Calculated properties

[MACE-MPA-0 (machine-learned potential)] Ag2InScO4 [P-3m1]: unit cell volume = 118.9 Å³, number of atoms in the cell = 8, volume per atom = 14.86 Å³
[PBE] In₄AsN₃ [P4̄3m]: unit cell volume (8 atoms) = 151.8 Å³